Within DFT-PBEsol, Rh4Sn3Pb5 in P-43m is found to have a cell volume V of 272.3 Å³ and a number of atoms in the cell of 12. Zn2InGa2As3Te2 in Imm2 was studied in r2SCAN+rVV10, where its unit-cell volume equals 515.0 Å³ and its number of formula units Z equals 2. Within DFT-r2SCAN, LiAgBi2I8 in C2/m is found to have a unit-cell volume of 952.9 Å³ and a number of atoms in the cell of 24. Pb3CdSe4 in I4/mmm was studied in SG4, where its unit-cell volume equals 428.6 Å³ and its number of formula units Z equals 2. Within PET-OMAD-S (machine-learned potential), Ti6ZnSb2 in P-62m is found to have a conventional cell volume of 157.2 Å³ and a number of atoms in the cell of 9. Ce2H4Se in R-3m was studied in DFT-r2SCAN, where its cell volume V (hexagonal axes) equals 309.3 Å³, its number of formula units Z equals 3 and its volume per atom equals 14.73 Å³. Within DFT-r2SCAN, PtGa in Pm-3m is found to have a unit cell volume (2 atoms) of 29.68 Å³. Within RPBE, o-HfO2 in Pca2_1 is found to have a volume of the unit cell of 138.3 Å³ and a number of formula units Z of 4. Within DFT-r2SCAN, Li13Cr3Mn2Si10HF10 in P4mm is found to have a conventional cell volume (39 atoms) of 387.7 Å³ and a volume per atom of 9.940 Å³. Ga2NAs in P-4m2 was studied in DFT (LDA), where its unit cell volume equals 63.72 Å³, its number of atoms in the cell equals 4 and its volume per atom equals 15.93 Å³. MgSb2SiTe6 in Pnma was studied in r2SCAN+rVV10, where its volume of the unit cell equals 1361 Å³ and its number of atoms in the cell equals 40. SbOCl in P4/nmm was studied in DFT-r2SCAN, where its volume of the conventional unit cell equals 110.2 Å³ and its number of atoms in the cell equals 6. La2NiZnS6 in R-3 was studied in DFT-PBE, where its cell volume V (hexagonal axes, Z = 3) equals 600.3 Å³ and its volume per atom equals 20.01 Å³. Within DFT-r2SCAN, B82-Zr2Al in P63/mmc is found to have a unit cell volume of 123.4 Å³, a number of atoms in the cell of 6 and a volume per atom of 20.56 Å³. Within DFT-r2SCAN, Tb4ZnSe3 in I4/mmm is found to have a unit cell volume (16 atoms) of 388.8 Å³ and a volume per atom of 24.30 Å³. MgHg2Se3 in Cc was studied in DFT-PBEsol, where its cell volume (24 atoms) equals 672.1 Å³.